{"compound": "WCuAl", "space_group": "Imma, No. 74", "method": "LDA", "unit cell volume (12 atoms) [Å³]": 155.3}
{"compound": "CaZnWO5", "space_group": "C2/m, No. 12", "method": "r2SCANh", "unit cell volume [Å³]": 539.5, "number of formula units Z": 4, "volume per atom [Å³]": 16.86}
{"compound": "Na2Ni2Co3AlO12", "space_group": "C2/m, No. 12", "method": "r2SCAN", "unit cell volume (40 atoms) [Å³]": 452.0}
{"compound": "Be4ZnTe5", "space_group": "R-3m, No. 166", "method": "PET-OMat-S (machine-learned potential)", "unit cell volume (hexagonal axes) [Å³]": 617.1, "number of formula units Z": 3, "volume per atom [Å³]": 20.57}